formula  functional  remark  W_sep [J m-2]  work of adhesion W_ad (at most 2γ_metal) [J m-2]  contact angle θ [deg]
interface between Re(0001) and TiSi2(111) (C49 type)  r2SCAN+rVV10  this method failed its lab check  3.99  3.99  76
interface between Zn(0001) and HfO2(001) (tetragonal zirconia type)  r2SCAN+rVV10  this method failed a lab check: a work of adhesion's change between two substrates  0.46  0.46  102